r2SCAN predicts that Ga2CuSrSi (space group Imm2, No. 44) has a magnitude of the Cu quadrupole coupling constant of 14.8 MHz, a highest ν_NQR(Cu) of 7.70 MHz, a zz component of the Si electric-field-gradient tensor in its principal axis system of -1.95 ×10²¹ V/m² and a (Vxx − Vyy)/Vzz at the Si site of 0.08.